Simulation summary

Formula, Space group, Functional, Result
Kr, Fm-3m, PET-MAD-S 1.6+D3(BJ) (machine-learned potential), unit cell volume (4 atoms) 188.5 Å³; volume per atom 47.13 Å³
Mo2BC, "Cmcm, no. 63", revPBE, unit cell volume 168.2 Å³; number of formula units Z 4; volume per atom 10.51 Å³
BeGeN2, "Pna21, no. 33", HSE06, unit cell volume 145.9 Å³; number of atoms in the cell 16
SrNiFeF7, C2, PBE+U, unit cell volume 517.2 Å³; number of formula units Z 4; volume per atom 12.93 Å³
Sr3MnO5, "I4/mmm, no. 139", r2SCAN+U, unit cell volume (Z = 4) 621.0 Å³
CaIn2Si2, "P4mm, no. 99", PW91, unit cell volume (Z = 1) 141.9 Å³; volume per atom 28.38 Å³
ScAuAg2, "P4mm, no. 99", vdW-DF2, unit cell volume 83.55 Å³; number of atoms in the cell 4
Na2ReCl6, "Fm-3m, no. 225", PBEsol, unit cell volume 874.7 Å³; number of formula units Z 4